Q: What does DFT (LDA) give for monoclinic SnK8Si3O12 (space group Pm)?
A: The cell volume V is 338.0 Å³ and the number of atoms in the cell is 24.

Q: What does DFT-r2SCAN give for trigonal Co-Pd-Ni compound Co2Pd3Ni (space group P3m1)?
A: The cell volume V (Z = 1) is 78.07 Å³ and the volume per atom is 13.01 Å³.

Task: estimate the DFT-PBEsol result for Hf3Ta2WN6 (space group P3m1).
Answer: cell volume V 129.2 Å³ and number of atoms in the cell 12

Q: What does DFT-PBEsol give for cubic Sc-Pd-Pb compound ScPd2Pb (space group Fm-3m)?
A: The cell volume V is 286.2 Å³ and the number of formula units Z is 4.

Task: estimate the DFT-PBEsol result for rutile VO2 (space group P42/mnm).
Answer: cell volume V 57.77 Å³ and number of atoms in the cell 6

Task: estimate the DFT-r2SCAN result for tetragonal calcium lanthanum nitride (CaLaN4) (space group P4/mmm).
Answer: cell volume V (Z = 1) 82.98 Å³

Task: estimate the HSEsol result for tetragonal indium selenide (In3Se) (space group I4/mmm).
Answer: cell volume V 406.6 Å³ and number of atoms in the cell 16

Q: What does WC give for rhombohedral zinc metasilicate (ZnSiO3) (space group R32)?
A: The cell volume V (hexagonal axes, 30 atoms) is 268.6 Å³ and the volume per atom is 8.953 Å³.

Q: What does DFT-r2SCAN give for orthorhombic hafnium tantalum boride (HfTa3B4) (space group Pmm2)?
A: The cell volume V is 92.72 Å³ and the number of atoms in the cell is 8.

Task: estimate the revPBE result for monoclinic rubidium lead chloride (RbPb2Cl5) (space group P21/c).
Answer: cell volume V 1233 Å³ and number of formula units Z 4

Q: What does DFT-r2SCAN give for monoclinic potassium lithium zirconium selenide (K2Li2ZrSe4) (space group C2/m)?
A: The cell volume V is 440.5 Å³ and the number of formula units Z is 2.

Task: estimate the TM result for TiGe2 (space group P6222) (remark: doubtful: the cell isn't fully relaxed).
Answer: cell volume V 138.9 Å³ and number of atoms in the cell 9

Task: estimate the PET-OMat-S+D3(BJ) (machine-learned potential) result for monoclinic AsPSe3 (space group C2/m).
Answer: cell volume V (Z = 4) 445.7 Å³

Q: What does DFT-r2SCAN give for orthorhombic scandium niobium arsenide (ScNbAs) (space group Pnma)?
A: The cell volume V (12 atoms) is 219.7 Å³.

Task: estimate the rev-vdW-DF2 result for hexagonal WTaS2Se2 (space group P-6m2).
Answer: cell volume V 119.5 Å³ and number of atoms in the cell 6

Task: estimate the DFT-HSE06 result for MgMnBi2S4Br2 (space group C2/m) (remark: not the ground state).
Answer: cell volume V 482.1 Å³, number of atoms in the cell 20 and volume per atom 24.10 Å³

Task: estimate the vdW-DF3-opt1 result for NaCl-type gallium nitride.
Answer: cell volume V 76.03 Å³, number of formula units Z 4 and volume per atom 9.504 Å³

Q: What does DFT-HSE06 give for trigonal barium magnesium sulfide (Ba2MgS3) (space group P-3m1)?
A: The cell volume V (Z = 1) is 162.6 Å³.

Task: estimate the DFT-r2SCAN result for monoclinic hafnium molybdenum nitride (Hf5MoN6) (space group C2/m).
Answer: cell volume V 273.1 Å³, number of formula units Z 2 and volume per atom 11.38 Å³

Q: What does DFT-PBEsol give for Pt2Ga3 (space group P-3m1)?
A: The cell volume V (Z = 1) is 81.36 Å³.

Task: estimate the DFT-r2SCAN result for MgS2O7 (space group P-1).
Answer: cell volume V 270.2 Å³ and number of atoms in the cell 20

Q: What does PET-OMat-S (machine-learned potential) give for orthorhombic Mg-Pd-Au compound Mg3PdAu (space group Cmcm)?
A: The cell volume V (Z = 4) is 357.9 Å³.

Q: What does r2SCAN0 give for β-cadmium diphosphide (space group P43212)?
A: The cell volume V (Z = 8) is 555.6 Å³.

Task: estimate the PW91 result for cubic platinum silicide (PtSi) (space group P213).
Answer: cell volume V 122.3 Å³, number of formula units Z 4 and volume per atom 15.29 Å³

Q: What does DFT-r2SCAN give for monoclinic potassium cobalt oxide (K2CoO2) (space group P21/c)?
A: The cell volume V is 374.8 Å³ and the number of formula units Z is 4.

Q: What does rigid-ion Morse (force field) give for monoclinic SnZrGe2Si4O16 (space group Cm)?
A: The cell volume V is 466.4 Å³ and the number of formula units Z is 2.

Q: What does DFT-PBEsol give for triclinic SnZrTiWS8 (space group P-1)?
A: The cell volume V (Z = 1) is 254.4 Å³.

Q: What does PET-OMat-S (machine-learned potential) give for monoclinic calcium ruthenium platinum oxide (Ca2RuPtO6) (space group C2/m)?
A: The cell volume V (20 atoms) is 232.7 Å³ and the volume per atom is 11.64 Å³.

Q: What does PBE+D3 give for trigonal In3PAsSb (space group P3m1)?
A: The cell volume V is 181.6 Å³ and the number of atoms in the cell is 6.

Task: estimate the r2SCAN+rVV10 result for InGa2Te3 (space group C2/m).
Answer: cell volume V (Z = 4) 772.1 Å³

Q: What does PBE0 give for trigonal sodium lutetium cadmium fluoride (NaLuCdF6) (space group P3)?
A: The cell volume V (9 atoms) is 107.3 Å³.

Task: estimate the DFT-PBEsol result for chalcopyrite copper gallium telluride.
Answer: cell volume V 428.1 Å³ and number of formula units Z 4